Crystal  Space group  Method  Result
IrPtAl2  Pmmm, no. 47  DFT-LDA  unit cell volume (Z = 1) 54.70 Å³
AgCuPdSn  R3m, no. 160  PET-OMAD-S (machine-learned potential)  unit cell volume (hexagonal axes) 381.7 Å³; number of atoms in the cell 24
Cs2Pb2O3  R-3m  r2SCAN+rVV10  unit cell volume (hexagonal axes) 553.7 Å³; number of atoms in the cell 21; volume per atom 26.36 Å³
Sc5MoN6  C2/m, no. 12  r2SCAN meta-GGA  unit cell volume 265.9 Å³; number of atoms in the cell 24
RbNaZnS2  C2/c  MACE-MPA-0 (machine-learned potential)  unit cell volume (20 atoms) 523.5 Å³
CaMg2  P63/mmc  DFT (PBEsol)  unit cell volume 331.4 Å³; number of atoms in the cell 12
ordered MgS0.5Te0.5  P3m1, no. 156  vdW-DF-C09  unit cell volume 111.9 Å³; number of atoms in the cell 4
calcium hydride  Fm-3m, no. 225  HSE06+D3  unit cell volume 152.0 Å³; number of formula units Z 4; volume per atom 12.67 Å³
CaMgSn  Pnma, no. 62  DFT-LDA  unit cell volume 302.5 Å³; number of atoms in the cell 12; volume per atom 25.21 Å³
KTaO3  Pm-3m  PBE+D3  unit cell volume 64.20 Å³; number of atoms in the cell 5
Mg2AlBiO6  R3, no. 146  MACE-MPA-0 (machine-learned potential)  unit cell volume (hexagonal axes, Z = 3) 332.4 Å³
BST50  Amm2, no. 38  MACE-MPA-0 (machine-learned potential)  unit cell volume (20 atoms) 257.6 Å³